compound	space group	functional	result
CoPt4Cu3	P1, triclinic	DFT (PBEsol)	unit cell volume 105.1 Å³; number of formula units Z 1
NbSe2Cl2	C2/m, monoclinic	HSE06+D3	cell volume (Z = 4) 472.3 Å³
W2AlGe3	Amm2, orthorhombic	PET-OMAD-S (machine-learned potential)	unit cell volume (12 atoms) 178.4 Å³
Ti2Ta	P6/mmm, hexagonal	DFT (r2SCAN)	unit-cell volume 52.98 Å³; number of formula units Z 1; volume per atom 17.66 Å³
Ti4Mn3Ir	Pmmm, orthorhombic	DFT (PBEsol)	volume of the unit cell 105.6 Å³; number of formula units Z 1; volume per atom 13.20 Å³
La2MnInO6	P2_1/c, monoclinic	r2SCAN+U+rVV10	cell volume V 263.2 Å³; number of atoms in the cell 20
PbAtI	Cm	rVV10	unit cell volume (Z = 8) 1056 Å³; volume per atom 44.01 Å³
BaRhGe3	Fmm2, orthorhombic	DFT (r2SCAN)	unit-cell volume (Z = 4) 424.7 Å³; volume per atom 21.23 Å³
cubic perovskite CsSnF3	-	DFT (r2SCAN)	unit cell volume 106.0 Å³; number of atoms in the cell 5; volume per atom 21.20 Å³
FePtB	Cm, monoclinic	MACE-MPA-0 (machine-learned potential)	volume of the unit cell 265.4 Å³; number of atoms in the cell 24; volume per atom 11.06 Å³
AgScS2	I-42d, tetragonal	hybrid DFT (HSE06)	unit-cell volume (Z = 4) 391.5 Å³
Cu2ZnSiTeS3	Cm	HSE06+D3	volume of the unit cell (Z = 2) 308.6 Å³